Calculated properties

Crystal; Space group; Theory; Remark; Result
rhombohedral Ti3GaO6 (titanium gallium oxide); No. 146; r2SCAN meta-GGA; "doubtful: two programs disagree under PBEsol; another spin order may be lower"; magnetic moment 3.0 μB per formula unit
LiMnPO5; R32; r2SCAN+U; -; magnetic moment per formula unit 0.00 μB
BaMnFe4O8; P31c; r2SCAN+U; -; total spin moment 0.00 μB per formula unit
trigonal K8Li8Pb7SnF48; No. 149; PBE0; -; magnetic moment per formula unit 0.00 μB
Zr3Ni3Sb4; I-43d; DFT (PBEsol); -; magnetic moment 0.00 μB per formula unit
tetragonal RuAl2 intermetallic; No. 139; r2SCAN meta-GGA; -; net moment per formula unit 0.00 μB
inverse spinel Fe3O4; -; DFT (PBEsol); -; magnetic moment 4.00 μB/formula unit
trigonal AgGa15As15I; No. 156; r2SCANh; -; total magnetic moment 0.00 μB per formula unit
hexagonal CsMnBr3 (cesium manganese bromide); No. 194; r2SCANh; in its own antiferromagnetic order; magnetic moment 0.00 μB per formula unit
cubic LiMgAg6 intermetallic; No. 225; r2SCAN meta-GGA; -; net moment 0.00 μB/formula unit
tetragonal PtCd8Zn7Si16P32; No. 82; r2SCAN meta-GGA; -; magnetic moment 0.00 μB per formula unit
tetragonal KPu2F6 (potassium plutonium fluoride); No. 139; r2SCAN+U; -; magnetic moment per formula unit 11.00 μB
Nb2V2GeSi; P4mm; r2SCAN meta-GGA; -; M_tot 0.00 μB per formula unit
Tl2MnCl5; P4/mmm; r2SCAN+U+rVV10; -; M_tot 0.00 μB per formula unit
tetragonal Ba2O (barium oxide); No. 129; rev-vdW-DF2; -; magnetic moment 0.00 μB per formula unit
orthorhombic Mn4GaGe (manganese gallium germanide); No. 63; HSE06 hybrid DFT; another spin order may be lower; magnetic moment 15.90 μB/formula unit